First-principles data

- intermetallic Mg₃Pd₃In in R-3m, No. 166: r2SCAN N(EF) 0.39 per eV per atom
- intermetallic Ba₂AgAu₂ in Immm, No. 71: r2SCAN N(EF) 0.53 per eV per atom
- intermetallic PtAu₂In₂Bi₂ in C2/m, No. 12: r²SCAN+rVV10 N(EF) 0.31 per eV per atom
- scandium tin sulfide Sc₇SnS₅ in Cmcm, No. 63: r2SCAN N(EF) 0.74 per eV per atom